DFT results

Within PBEsol, ScAgIn$_{2}$ (space group Fm$\bar{3}$m) is found to have a cell volume per atom of 20.5 A^3/atom.
Sr$_{3}$TcH$_{7}$ (space group P6$_{3}$/mmc) was studied in r2SCAN, where its conduction-band density-of-states effective mass equals 2.0 m_e, its N$_{C}$ (300 K) equals 7.1e+19 cm⁻³, its energy distance from the lowest conduction band to the next equals 0.41 eV, its effective mass of holes equals 4.3 m_e, its m$_{dh}$* equals 7.4 m_e and its VB effective density of states at 300 K equals 5.1e+20 cm⁻³.
Within r2SCAN, MgZn3Se4 (space group P-43m) is found to have a hole Fröhlich polaron binding energy of 35 meV and a Fröhlich binding energy for electrons of 15 meV.
Hf$_{0.52}$Al$_{0.48}$O$_{0.704}$N$_{0.704}$ glass was studied in r2SCAN with HSE06's shift (remark: a learned potential made the glass), where its calculated Tauc optical gap equals 3.68 eV and its refractive index at 633 nm equals 2.257.
Within r2SCAN, Sc$_{6}$Rh$_{2}$O (space group P2$_{1}$/c) is found to have a scandium 3d density of states at the Fermi energy per eV per scandium atom of 0.82, a rhodium 4d density of states at the Fermi energy per eV per rhodium atom of 0.27 and an oxygen 2p density of states at the Fermi energy per eV per oxygen atom of 0.021.
Within r2SCAN+rVV10, BaCuCrTe$_{3}$ (space group P2$_{1}$/m) (at 300 K) is found to have a median group velocity of heat-carrying phonons along the direction of highest thermal conductivity of 1.3 km s⁻¹ and a median phonon lifetime (heat-carrying modes, κ$_{max}$ direction) of 9.7 ps.
The (011) surface of Zn$_{3}$(BO$_{3}$)$_{2}$ (zinc orthoborate) (space group Pnnm) was studied in r2SCAN, where its surface ionization potential equals 6.42 eV.
IrCuZn4 (space group Cmcm) was studied in r2SCAN, where its unscreened Drude plasma energy equals 4.67 eV, its unscreened plasma energy (minimum over polarisation directions) equals 3.78 eV, its lowest plasmon energy equals 14.82 eV, its −Re(ε)/Im(ε) at a wavelength of 633 nm equals 0.02, its solar absorptance of an opaque sample equals 43 % and its luminous transmittance of a 10 nm thick film equals 24 %.
P-type conduction in Ruddlesden–Popper Sr$_{3}$Ti$_{2}$O$_{7}$ was studied in r2SCAN+SOC, where its (S²σ/τ)_max at T = 600 K equals 33 ×10¹⁰ W/(m K² s) and its (S²σ/τ)_max at T = 900 K equals 46 ×10¹⁰ W/(m K² s).
pyrite-type platinum pernitride was studied in r2SCAN, where its cell volume per atom equals 9.3 A^3/atom.
Within r2SCAN+rVV10, Rb$_{2}$BaSnTe$_{4}$ (space group I$\bar{4}$2m) is found to have a Ba quadrupolar coupling magnitude of 55.4 MHz, a highest Ba NQR frequency of 27.7 MHz, a principal EFG component V$_{zz}$ at the Sn site of 0.036 ×10²¹ V/m², an asymmetry parameter η of the Sn EFG tensor of 0.00, a principal EFG component V$_{zz}$ at the Te site of 55.2 ×10²¹ V/m² and an asymmetry parameter η of the Te EFG tensor of 0.14.
The Va$_{Se}$ defect in ordered SiSe$_{0.5}$S$_{1.5}$ (space group Cm) was studied in r2SCAN+rVV10 with HSE06 band edges, where its (0/1-) level relative to the valence band maximum equals 3.20 eV and its (0/1-) level's depth below the conduction band minimum equals 0.29 eV.
Y$_{2}$IrAu$_{3}$Ga$_{4}$ (space group P$\bar{4}$m2) was studied in r2SCAN, where its worst-axis ρ$_{0λ}$ equals 17.0 ×10⁻¹⁶ Ω m².
Within r2SCAN, Sr2TaIr4Ge3 (space group P-4m2) is found to have a strontium 4d density of states at the Fermi energy per eV per strontium atom of 0.48, a tantalum 5d density of states at the Fermi energy per eV per tantalum atom of 0.96, an iridium 5d density of states at the Fermi energy per eV per iridium atom of 0.47, a germanium 4s density of states at the Fermi energy per eV per germanium atom of 0.037 and a germanium 4p density of states at the Fermi energy per eV per germanium atom of 0.37.
Within r2SCAN+rVV10, amorphous Zr50Ti39La11 oxide (remark: a learned potential made the glass) is found to have a density ρ of 4.995 g/cm^3, a Young's modulus of 125 GPa, an average coordination number of the cations of 6.31, an average nearest-neighbor bond length of 2.120 Å and a formation energy of -3.55 eV/atom.
a film of cubic CdTe (110) on cubic ZnAl$_{2}$O$_{4}$ (110) was studied in r2SCAN+rVV10, where its work of separation W$_{sep}$ equals 0.52 J/m2, its smallest cross-interface atomic separation equals 2.22 Å and its interfacial dipole energy equals -0.59 eV.
Within r2SCAN, Zr6ZnC4 (space group Cmcm) (remark: metallic, and in good metals electrons carry most of the heat) is found to have a Pugh's ductility index (B/G) of 1.51, a longitudinal sound velocity v$_{L}$ of 7.02 km s⁻¹, a transverse sound velocity of 4.17 km s⁻¹, an average sound velocity of 4.61 km s⁻¹, a Debye temp. of 555 K and a κ$_{min}$ of 1.4 W/(m K).
In$_{3}$O$_{2}$F$_{5}$ (space group Pnma) was studied in r2SCAN, where its energy above the ground-state hull equals 9 meV/atom, its cohesive energy equals 4.22 eV/atom and its density ρ equals 6.70 g/cm^3.
CeMgSbN (space group P4/nmm) was studied in r2SCAN, where its energy above the ground-state hull equals 46 meV/atom, its cohesive energy equals 4.38 eV/atom, its density ρ equals 5.80 g/cm^3 and its spin-orbit-corrected formation energy per atom equals -1.132 eV/atom.
Within SevenNet-l3i5 (machine-learned potential), Mn3Cu11 (space group C2/m) (remark: without LO-TO splitting) is found to have a highest Γ-point phonon frequency of 262 cm^-1.
Within r2SCAN, CaY2Mg3 (space group P4/mmm) is found to have a nearest-neighbour Y–Mg distance of 3.29 Å and a nearest-neighbour Ca–Mg distance of 3.43 Å.
The Hf$_{Si}$-C$_{N}$ associate in beta-silicon nitride was studied in HSE06, where its association energy for Fermi energy at the valence band edge (energy released on pairing) equals -0.42 eV, its association energy for Fermi energy at mid-gap (energy released on pairing) equals -0.30 eV and its association energy for neutral defects (energy released on pairing) equals -0.56 eV.
Within r2SCAN, the (131) surface of Ti3InO (space group Cmcm) is found to have a surface energy σ of 1.73 J/m2.
Within r2SCAN, Y$_{2}$CoSb (space group P2$_{1}$/m) is found to have a d ln M/d ln V of 1.07 and a modulus of hydrostatic compression of 72.0 GPa.